Calculated properties

Na6Cd2O2(O2)3 (P3m1, trigonal) / derived from G0W0 from HSE06 / one-shot GW bandgap correction ΔE_g on top of HSE06: 1.04 eV
BaW2TeO9 (P21, monoclinic) / derived from G0W0 from HSE06 / one-shot GW bandgap correction ΔE_g on top of HSE06: 0.97 eV